DFT results

compound & symmetry & system & theory & remark & result \\
\hline
PtRh$_{3}$Ge$_{4}$ & Pm, no. 6 & - & r²SCAN & - & real part of the dielectric function at 633 nm 14; imaginary permittivity ε″ at 633 nm 21 \\
Sc$_{2}$FeBiO$_{6}$ & R3, no. 146 & - & r2SCAN+U shifted to the HSE06 gap & - & n$_{⊥c}$ (λ = 589 nm) 2.41; n (E ∥ c, λ = 589 nm) 2.38 \\
amorphous germanium-silicon-selenium-sulfur (14 at.% Ge, 20 at.% Si, 50 at.% Se and 16 at.% S) & - & - & r2SCAN+rVV10 & a learned potential made the glass & harmonic lattice specific heat C$_{V}$ at 100 K 0.232 J g⁻¹ K⁻¹; harmonic lattice specific heat C$_{V}$ at 150 K 0.292 J g⁻¹ K⁻¹; harmonic lattice specific heat C$_{V}$ at 200 K 0.329 J g⁻¹ K⁻¹; harmonic lattice specific heat C$_{V}$ at 250 K 0.353 J g⁻¹ K⁻¹; harmonic lattice specific heat C$_{V}$ at 300 K 0.368 J g⁻¹ K⁻¹; harmonic lattice specific heat C$_{V}$ at 400 K 0.386 J g⁻¹ K⁻¹ \\
GaAlO3 & Pna21 & N on O's site, site 4a at 0.02 0.68 0.06, in the growth that favours it most & r2SCAN with HSE06 band edges & - & ΔH$_{f}$ (E$_{F}$ = E$_{VBM}$ + E$_{g}$/2) 2.42 eV \\